First-principles data

tetragonal SrPd2Ag4 (I4/mmm)
functional: r2SCAN
cell volume (Z = 2): 268.5 Å³

cubic W6PtAl (Pm-3)
functional: r2SCAN
cell volume (8 atoms): 122.8 Å³

monoclinic InGa2Sb3 (C2/m)
functional: PET-OMAD-S (machine-learned potential)
cell volume (Z = 4): 737.0 Å³

monoclinic Co2Fe3 (C2/m)
functional: PBE
cell volume (Z = 2): 114.7 Å³

orthorhombic silicon diselenide (C222)
functional: HSE06+D3(BJ)
cell volume: 140.6 Å³
number of formula units Z: 2

orthorhombic Ag7Cu (Cmmm)
functional: EAM (force field)
cell volume (16 atoms): 263.3 Å³

Cd2Zn5S7 (R3m)
functional: vdW-DF
cell volume (hexagonal axes): 979.7 Å³
number of formula units Z: 3

tetragonal BaCuAl3 (I4mm)
functional: optPBE-vdW
cell volume: 224.4 Å³
number of atoms in the cell: 10

trigonal Na2GaAlO4 (P-3m1)
functional: MACE-MPA-0 (machine-learned potential)
cell volume: 97.06 Å³
number of formula units Z: 1

orthorhombic Sr2AgAuPd2Si4 (C222)
functional: r²SCAN+rVV10
cell volume (20 atoms): 379.1 Å³
volume per atom: 18.96 Å³

Ga3AlN4 (Cm)
functional: revPBE
cell volume: 191.3 Å³
number of atoms in the cell: 16

Si5Ge6C (P3m1)
functional: r2SCAN
cell volume (Z = 1): 238.5 Å³